Calculated properties

- ML HfSe<sub>2</sub>/Pt(111) interface: r2SCAN+rVV10 unrelaxed work of separation W<sub>sep</sub> 0.938 J m-2, vertical separation d<sub>z</sub> at the interface 2.50 Å, work function Φ of the contact 5.85 eV, vacuum level change (sheet-covered minus bare surface) -0.826 eV
- SZr<sub>2</sub> (space group P6<sub>3</sub>/mmc), under 7.5 GPa: OFR2 DOS near E<sub>F</sub> (about ±0.2 eV) 0.418 states/eV per atom